Calculations on zircon-type LuVO4 (I41/amd) with r²SCAN, quasi-harmonic to first order yield a mean linear thermal expansion coefficient at room temperature from r2SCAN of 3.8 10⁻⁶/K, a mean linear CTE (300–1000 K, r2SCAN) of 4.7 10⁻⁶/K, a r2SCAN Grüneisen parameter γ at room temperature of 0.69 and a (∂P/∂T)_V at room temperature (r2SCAN) of 1.65 MPa/K. In experiments on it, the linear thermal expansion coefficient is 6.34 10⁻⁶/K (zircon, 298 to 1273 K, average over axes, high-temperature XRD).
With r²SCAN, quasi-harmonic to first order, we obtain for the strontium iridium boride SrIr<sub>6</sub>B<sub>4</sub> (No. 191) a mean linear thermal expansion coefficient at room temperature from r2SCAN of 6.4 10⁻⁶/K, a mean linear CTE (300–1000 K, r2SCAN) of 7.41 10⁻⁶/K, a r2SCAN Grüneisen parameter γ at room temperature of 1.77 and a (∂P/∂T)_V at room temperature (r2SCAN) of 4.29 MPa/K.
With r²SCAN, quasi-harmonic to first order, we obtain for Nb5Si3B (P63/mcm) a mean linear thermal expansion coefficient at room temperature from r2SCAN of 6.4 10⁻⁶/K, a mean linear CTE (300–1000 K, r2SCAN) of 7.2 10⁻⁶/K, a r2SCAN Grüneisen parameter γ at room temperature of 1.66 and a (∂P/∂T)_V at room temperature (r2SCAN) of 4.00 MPa/K.
Calculations on intermetallic TaNi<sub>4</sub>Al<sub>3</sub> (No. 229) with r²SCAN, quasi-harmonic to first order yield a mean linear thermal expansion coefficient at room temperature from r2SCAN of 11.78 10⁻⁶/K, a mean linear CTE (300–1000 K, r2SCAN) of 12.6 10⁻⁶/K, a r2SCAN Grüneisen parameter γ at room temperature of 2.15 and a (∂P/∂T)_V at room temperature (r2SCAN) of 6.57 MPa/K.
Calculations on the cerium yttrium protactinium oxide CeYPaO<sub>6</sub> (No. 44) with r²SCAN, quasi-harmonic to first order yield a mean linear thermal expansion coefficient at room temperature from r2SCAN of 9.6 10⁻⁶/K, a mean linear CTE (300–1000 K, r2SCAN) of 10.7 10⁻⁶/K, a r2SCAN Grüneisen parameter γ at room temperature of 2.22 and a (∂P/∂T)_V at room temperature (r2SCAN) of 5.66 MPa/K.
Calculations on the strontium vanadium oxide SrV<sub>2</sub>O<sub>5</sub> (No. 59) with r²SCAN, quasi-harmonic to first order yield a mean linear thermal expansion coefficient at room temperature from r2SCAN of 9.6 10⁻⁶/K, a mean linear CTE (300–1000 K, r2SCAN) of 10.9 10⁻⁶/K, a r2SCAN Grüneisen parameter γ at room temperature of 0.70 and a (∂P/∂T)_V at room temperature (r2SCAN) of 1.62 MPa/K.
With r²SCAN, quasi-harmonic to first order, we obtain for intermetallic MgCu<sub>3</sub> (No. 194) a mean linear thermal expansion coefficient at room temperature from r2SCAN of 18.3 10⁻⁶/K, a r2SCAN Grüneisen parameter γ at room temperature of 1.90 and a (∂P/∂T)_V at room temperature (r2SCAN) of 5.69 MPa/K.